DFT results

Calculations on Na3Ca2EuBiSb2 [Amm2] with r²SCAN+rVV10 yield an electron density of states mass of 0.25 m_e, an effective density of conduction states at 300 K of 3.2e+18 per cm³, a distance to the next conduction band of its spin of 0.24 eV, a distance to the conduction bottom of the other spin of 0.25 eV, a hole mass of 8.5 m_e and a hole density of states mass of 5.6 m_e.

With r²SCAN+rVV10, we obtain for tetragonal SnPbTe2 [P4/mmm, #123] (remark: doubtful: it includes the strain energy of another functional's geometry) an energy of mixing from PbTe and SnTe in the Fm-3m structure of 7.715 meV/atom.

With DFT-r2SCAN, we obtain for LaAg3In2 [C2/m] a width of hyperbolic range of 0.00 eV and a mean interband ε2 from 800 to 2500 nm of 45.

Calculations on Mo on As's site in Li4InAsO6 [C2] (in the growth that favours it most) with r²SCAN with HSE06 band edges (remark: further charges may be stable) yield a formation energy with Fermi level in mid gap of -0.23 eV.

With DFT-r2SCAN, we obtain for La4Zn3Al [R-3m] a plasma frequency of 3.46 eV, a rms Fermi velocity of 3.32 ×10⁵ m/s, a resistivity times mean free path of 15.9 ×10⁻¹⁶ Ω m², a lowest plasma frequency of 3.22 eV, a highest plasma frequency of 3.57 eV and a resistivity times mean free path along best axis of 14.9 ×10⁻¹⁶ Ω m².

Calculations on orthorhombic LiBa2AlGe2 [Ibam, #72] with DFT-r2SCAN yield a field gradient Vzz (Li) of 0.07 ×10²¹ V/m², a field gradient's asymmetry (Li) of 0.38, a quadrupole coupling size (Li) of 0.067 MHz, a highest NQR line (Li) of 0.034 MHz, a field gradient Vzz (Ba) of 4.10 ×10²¹ V/m² and a field gradient's asymmetry (Ba) of 0.75.

With DFT-HSE06, we obtain for Be2Si5N8 [Pmn21] a calculated least direct gap of 6.10 eV.

With vdW-DF-cx, we obtain for a sheet of PbCdI4 [C2/m] (2 layers) a surface electron affinity of 3.9 eV.

With DFT-r2SCAN, we obtain for SrCa3Ru4O12 [Pm] a field gradient Vzz (Sr) of -3.82 ×10²¹ V/m², a field gradient's asymmetry (Sr) of 0.90, a quadrupole coupling size (Sr) of 28.1 MHz and a highest NQR line (Sr) of 4.37 MHz.

Calculations on monoclinic TlCuZn2Br6 [C2/c, #15] with r²SCAN+rVV10 yield a field gradient Vzz (Zn) of 3.92 ×10²¹ V/m², a field gradient's asymmetry (Zn) of 0.71, a quadrupole coupling size (Zn) of 11.6 MHz and a highest NQR line (Zn) of 3.21 MHz.

Calculations on orthorhombic CsCoNpSe3 [Cmcm, #63] with r²SCAN+rVV10 yield an energy above hull of 0.0 meV/atom, a cohesive energy of 4.46 eV/atom, a density of 6.34 g/cm³ and a formation energy with spin-orbit coupling of -1.311 eV/atom.

With DFT-r2SCAN, we obtain for tetragonal Cs3Te2OF10 [I4/mmm, #139] a net magnetic moment of 0.0 μB per atom.

Calculations on tetragonal TiFeRhPt [I-4m2, #119] with DFT-r2SCAN yield a resistivity times mean free path along worst axis of 11.3 ×10⁻¹⁶ Ω m² and a spin polarisation of current of -12 %.

Calculations on the point defect Mg_Li in rhombohedral LiTbSe2 [R-3m, #166] with DFT-HSE06 (remark: further charges may be stable; 4f levels left out) yield a transition level above valence band (+1/0) of 2.29 eV and a transition level below conduction band (+1/0) of 0.02 eV.

With PBEsol+DMFT, we obtain for trigonal Mg4Zn11FeSe8Te8 [P3m1, #156] a largest lasting moment of a d shell in the paramagnet of 3.834 μB and a largest instantaneous moment of a d shell of 3.863 μB.

Calculations on a-TiO2-Nb2O5-Ta2O5 (21.2 mol% Nb2O5 and 11.3 mol% Ta2O5, balance TiO2) with r²SCAN+rVV10 (remark: a learned potential made the glass) yield a density of 4.87 g/cm³.

Calculations on monoclinic Sr4Ca4Co7FeO24 [Cm, #8] with DFT-HSE06 yield a calculated gap of one spin of 1.68 eV.

Calculations on monoclinic NaLiCdSiSe4 [Pc, #7] with r²SCAN+rVV10 yield a density of 3.95 g/cm³, an energy above competing phases of 9 meV/atom and a cohesive energy of 3.40 eV/atom.

With DFT-r2SCAN, we obtain for Zn4MnSe4S [Imm2] a shear modulus of 27 GPa and a Young's modulus of 71 GPa.

With r²SCAN+rVV10 with HSE06 band edges, we obtain for the In (101)/Y2O3 (110) interface (remark: this method failed a lab check: a barrier's change between two metals on one substrate) an electron barrier of 1.69 eV and a hole barrier of 3.99 eV.

Calculations on Ta4Nb4Mo3 [C2/m] with DFT-r2SCAN yield an interband ε2 (0.5 eV) of 103, an interband ε2 (0.75 eV) of 43, an interband ε2 (1 eV) of 26, an interband ε2 (1.25 eV) of 20, an interband ε2 (1.5 eV) of 21 and an interband ε2 (2 eV) of 23.

With r²SCAN+rVV10, we obtain for CdTe [P6422] a highest phonon frequency of 172 cm-1, a highest longitudinal phonon frequency at gamma of 168 cm-1, a mean phonon frequency of 96 cm-1, a Debye temperature of the mean phonon frequency of 184 K, a widest phonon gap of 0 cm-1 and a zero point energy of 17.8 meV/atom. As measured, CdTe (zincblende, F-43m) has a zone-centre LO phonon of 169 cm⁻¹ and a Debye temperature of 160 K (calorimetric, low-temperature limit).

With DFT-HSE06, we obtain for hexagonal CaCdOTe [P6_3mc, #186] (remark: without LO-TO splitting) a highest zone-center phonon frequency of 530 cm⁻¹.

With DFT (LDA), we obtain for SrAg2Pt [Cmcm] a formation energy of -0.3 eV per atom.